DFT results

Compound & Space group & Method & Remark & Result \\
\hline
Nd4InSbS9 & P43212 & PBE+D3 & - & unit cell volume (120 atoms) 2816 Å³ \\
Ca$_4$TeSe$_3$ & R3m, #160 & r²SCAN+rVV10 & - & unit cell volume (hexagonal axes) 883.7 Å³; number of atoms in the cell 24; volume per atom 36.82 Å³ \\
MoCo$_3$NiSi$_7$ & Pmm2, #25 & PET-OMat-S (machine-learned potential) & - & unit cell volume 159.9 Å³; number of atoms in the cell 12 \\
HfMo$_5$N$_6$ & P$\bar{6}$m2, #187 & DFT-PBEsol & - & unit cell volume 121.1 Å³; number of formula units Z 1 \\
LiBa2Sr2AlMo2O12 & I41/amd & DFT (r2SCAN) & - & unit cell volume (160 atoms) 1981 Å³ \\
In$_4$PbGe$_3$Te$_4$ & Cm, #8 & rVV10 & - & unit cell volume 827.3 Å³; number of atoms in the cell 24; volume per atom 34.47 Å³ \\
B2 LuAu & Pm-3m & PBE+D3(BJ) & - & unit cell volume (2 atoms) 42.57 Å³ \\
Ge$_6$SiO$_8$ & F$\bar{4}$3m, #216 & MACE-MPA-0 (machine-learned potential) & - & unit cell volume (60 atoms) 958.8 Å³; volume per atom 15.98 Å³ \\
GeSiC2 & R3m & PET-OMat-S (machine-learned potential) & - & unit cell volume (hexagonal axes) 141.6 Å³; number of formula units Z 3 \\
MgZn$_2$N$_2$ & P$\bar{3}$m1, #164 & DFT (r2SCAN) & - & unit cell volume (Z = 1) 54.30 Å³ \\
MoRu2 & Cmcm & DFT (r2SCAN) & - & unit cell volume 170.3 Å³; number of formula units Z 4; volume per atom 14.19 Å³ \\
half-Heusler TiIrSb & F$\bar{4}$3m, #216 & DFT (r2SCAN) & - & unit cell volume 231.5 Å³; number of formula units Z 4 \\
HfCoGa$_2$ & Cmcm, #63 & DFT (r2SCAN) & - & unit cell volume 238.3 Å³; number of formula units Z 4 \\
AlI & C2/m & rev-vdW-DF2 & - & unit cell volume 1004 Å³; number of formula units Z 16 \\
La$_6$Cu$_5$Sb$_8$ & I$\bar{4}$, #82 & DFT-PBEsol & - & unit cell volume 916.9 Å³; number of formula units Z 2 \\
K$_2$CsI$_2$Br & Immm, #71 & DFT (r2SCAN) & - & unit cell volume 553.2 Å³; number of atoms in the cell 12 \\
Pt$_4$Si$_5$Ge$_3$ & P$\bar{4}$3m, #215 & DFT (r2SCAN) & - & unit cell volume 201.4 Å³; number of formula units Z 1; volume per atom 16.78 Å³ \\
NbNi$_2$Rh$_3$Al$_2$ & P3m1, #156 & DFT-PBEsol & - & unit cell volume 110.1 Å³; number of atoms in the cell 8 \\
PdAs2 & Pa-3 & PET-OMat-S (machine-learned potential) & - & unit cell volume (Z = 4) 224.2 Å³; volume per atom 18.68 Å³ \\
SrAlAgSn$_2$ & I$\bar{4}$m2, #119 & DFT (r2SCAN) & - & unit cell volume (Z = 2) 259.4 Å³ \\
Ag3PSe4 & I-42m & hybrid DFT (HSE06) & - & unit cell volume (16 atoms) 407.4 Å³ \\
HfZrN2 & P-6m2 & DFT-PBEsol & - & unit cell volume 46.39 Å³; number of formula units Z 1; volume per atom 11.60 Å³ \\
Pt2Co3Ni2Al7 & P2/m & BEEF-vdW & doubtful & unit cell volume (Z = 1) 179.1 Å³ \\
CaWN$_2$ & R3m, #160 & DFT (r2SCAN) & - & unit cell volume (hexagonal axes, 12 atoms) 136.1 Å³ \\
CuNiS4 & P21/c & DFT (r2SCAN) & - & unit cell volume 187.8 Å³; number of atoms in the cell 12; volume per atom 15.65 Å³ \\
alpha-GeTe & R3m, #160 & PET-MAD-S 1.6 (machine-learned potential) & - & unit cell volume (hexagonal axes, 6 atoms) 167.1 Å³ \\
celestine (SrSO$_4$) & - & PET-OMat (a learned potential that was trained on PBE), at its own relaxed structure and not DFT's & - & unit cell volume 321.6 Å³; number of atoms in the cell 24 \\
Ca$_5$SnS$_6$ & C2/m, #12 & DFT (r2SCAN) & - & unit cell volume (24 atoms) 564.2 Å³ \\
L10 PdAu & P4/mmm, #123 & DFT-PBE & - & unit cell volume 33.42 Å³; number of formula units Z 1 \\
AgNCO & Cmcm & HSE06+D3 & doubtful: it relaxed to a cell whose proportions differ from the given one's by over 8% & unit cell volume 254.4 Å³; number of atoms in the cell 16 \\
Li$_2$CrO$_3$ & P$\bar{1}$, #2 & r²SCAN+U & - & unit cell volume 142.2 Å³; number of formula units Z 3; volume per atom 7.900 Å³ \\
SrFeRuO$_6$ & P312, #149 & DFT (r2SCAN) & - & unit cell volume (9 atoms) 118.6 Å³ \\